We ran r2SCAN + SOC on holes in ZnInGaSe3S [P1] and found that its peak thermoelectric power factor per relaxation time at room temperature for a thermopower magnitude of 100 μV/K or more is 12 ×10¹⁰ W/(m K² s).
We ran SCAN on TiNi4Sn3 [I4/mmm] (remark: doubtful: it includes the strain energy of another functional's geometry) and found that its ΔEf is -0.19 eV per atom.
We ran BEEF-vdW on Rb2AuI [P4/mmm] and found that its lowest optical-branch frequency at the BZ center (negative for an imaginary mode) is 32.08 cm-1.
When Ni2Pd5Au2 [P-1] is calculated with DFT (r2SCAN), the 3d orbital population per Ni atom (occupied states) is 8.6, the centroid of the occupied Ni 3d PDOS (EF = 0) is -2.21 eV, the 4d orbital population per Pd atom (occupied states) is 9.4, the centroid of the occupied Pd 4d PDOS (EF = 0) is -2.56 eV, the 5d orbital population per Au atom (occupied states) is 9.7 and the centroid of the occupied Au 5d PDOS (EF = 0) is -4.31 eV.
We ran r2SCAN+D3(BJ) on C4F6 [R-3m] (remark: doubtful: two programs disagree under rVV10) and found that its volume per atom is 13.6 Å³ per atom.
When LuOs3B2 [P6/mmm] is calculated with DFT (r2SCAN), the spectral reflectance R(λ) at 450 nm is 39 %, the spectral reflectance R(λ) at 550 nm is 51 %, the spectral reflectance R(λ) at 633 nm is 61 % and the spectral reflectance R(λ) at 650 nm is 61 %.
We ran hybrid DFT (HSE06) on Cu3TaTe3Se [R3m] and found that its theoretical band gap Eg is 1.69 eV.
When AgS2O6F2 [P21/c] is calculated with r2SCAN and HSE06, the optical dielectric constant is 2.88, the ε_ionic is 2.60, the refractive index n is 1.70, the Δn is 0.210, the reflectivity below the band gap is 0.067 and the αel is 15.2 Å³ per formula unit.
We ran DFT (r2SCAN) on ordered Ba0.5Sr0.5TiO3 [I4mm] and found that its refractive index n⊥ for polarisation normal to c is 2.378 and its n (E ∥ c) is 2.276. In experiments on Ba0.5Sr0.5TiO3 (alloy, Pm-3m), the refractive index is 2.45 (film, at 470 nm, 298 K). In experiments on Ba0.5Sr0.5TiO3 (alloy, cubic perovskite, Pm-3m), the refractive index is 2.19 (at 850 nm, 298 K, average over 800-900 nm, polycrystalline PLD film on quartz, transmittance).
We ran DFT (r2SCAN) on Al30.1Si6.7Ca2.3O60.9 glass (remark: a learned potential made the glass) and found that its DC dielectric constant is 7.704.
When NiPt [Amm2] (+0.5% uniaxial strain parallel to [001]) is calculated with DFT (r2SCAN), the longest Pt–X distance (X = first-shell neighbor) is 2.822 Å and the average strain perpendicular to the loading direction is -0.198 %.
When TaFe4Cu [F-43m] is calculated with DFT (r2SCAN), the DOS at the Fermi level (SOC included) is 1.12 per eV per atom and the spin-orbit-corrected cohesive energy E_coh is 4.89 eV per atom.